Simulation summary

## Re2TaTi (space group P4mm)
DFT-PBEsol results
theoretical density: 16.21 g/cm³
average nearest-neighbour interatomic distance: 2.699 Å
cell parameter a: 3.119 Å
cell length c: 6.329 Å
avg. 1NN shell distance (Re site): 2.818 Å

## Ag2NbO6Ru (space group R3)
DFT (r2SCAN) results
theoretical density: 6.43 g/cm³
cohesive energy of the solid: 4.97 eV/atom

## BaGa9K2 (space group I-4m2)
DFT-PBEsol results
theoretical density: 4.96 g/cm³
N(E_F): 0.42 per eV per atom

## Mg3O4Sr (space group Pm-3m)
DFT-PBEsol results
theoretical density: 3.919 g/cm³
average nearest-neighbour interatomic distance: 2.283 Å
cell parameter a: 4.565 Å
average distance between Sr and its 6 nearest neighbours: 2.283 Å
average distance between Mg and its 6 nearest neighbours: 2.283 Å

## HLaSe (space group P63/mmc)
DFT-PBE results
theoretical density: 6.12 g/cm³
energy relative to competing phases: -136 meV/atom
cohesive energy of the solid: 4.56 eV/atom

## MoNiSi (space group Pnma)
DFT (r2SCAN) results
theoretical density: 8.06 g/cm³
energy relative to competing phases: 29 meV/atom
cohesive energy of the solid: 5.47 eV/atom
N(E_F): 0.55 per eV per atom

## ScZrCl6 (space group Pmma)
r2SCAN+rVV10 results
theoretical density: 2.76 g/cm³
energy relative to competing phases: 42 meV/atom
cohesive energy of the solid: 4.53 eV/atom
N(E_F): 0.13 per eV per atom

## Mn2MoO4 (space group C2/m)
r2SCAN+U results
theoretical density: 5.10 g/cm³